Formula; Space group; Case; Theory; Wavenumber below which vibrational modes carry 50% of the heat current [cm^-1]; Wavenumber below which vibrational modes carry 90% of the heat current [cm^-1]
AgBiO2; P21/m; at 300 K; r2SCAN+rVV10; 36; 213
CdGe2O5; P-1, no. 2; at 300 K; DFT-r2SCAN; 62; 284
TiCaTeO6; P-31c, no. 163; at 600 K; DFT-r2SCAN; 71; 195
Ni4B3; Pnma; at 600 K; DFT-r2SCAN; 84; 198
BaP4Te2; Pnma, no. 62; at 300 K; r2SCAN+rVV10; 66; 188
CaLa2Se4; P2/m; at 300 K; r2SCAN+rVV10; 46; 110
Ca3PI3; I4_132, no. 214; at 600 K; r2SCAN+rVV10; 27; 59
beta-BeI2; -; at 300 K; r2SCAN+rVV10; 20; 80
FeAsP; Pmn21; at 300 K; DFT-r2SCAN; 131; 267
MoWTeSeS2; P3m1, no. 156; at 600 K; r2SCAN+rVV10; 88; 141
Cr2CuO4; I4_1/amd, no. 141; at 600 K; r2SCAN+U; 86; 320
FeMgGe2O6; C2/c, no. 15; at 600 K; r2SCAN+U; 70; 201
LaCrSeO6; P-31c; at 600 K; r2SCAN+U; 81; 346
InCrB2O6; R-3, no. 148; at 600 K; r2SCAN+U; 85; 242
ZnCdTe2; P3m1, no. 156; at 300 K; r2SCAN+rVV10; 32; 75
SrCa2F6; I4/mmm; at 300 K; DFT-r2SCAN; 86; 244